At the r²SCAN level, the (100) surface of W2MoCoB3 (space group Cmcm) (ending in W2MoCoB3 over W2MoCoB3) shows a work function of 4.5 eV.

According to r²SCAN, the (110) surface of Ag3CrF7 (space group Cm) (ending in F over Ag) has a work function of 6.5 eV.

According to r²SCAN, the (100) surface of CoNi5 (space group P4/mmm) (ending in 2 Ni (out of 3 Ni) over CoNi2) has a work function of 4.4 eV.

At the r²SCAN level, the (10-10) surface of Ac5Pb3Ge (space group P63/mcm) shows a work function of 3.9 eV.

According to vdW-DF3-opt2, the (001) SrPdIn surface (space group Pnma) (t_film = 12.7 Å) has a work function of 2.9 eV.

At the mBEEF level, the (110) Ta3Au surface (space group P4/mmm) (t_film = 9.5 Å) shows a work function of 4.7 eV.

At the HSE06 level, a (11-20) film of Mg2InN (about 8 Å thick (on the ordered crystal's own axes)) shows a work function of 3.8 eV.

According to BEEF-vdW, the (11-20) surface of Y3PS2 (space group P-3m1) (7.8 Å film) has a work function of 3.3 eV.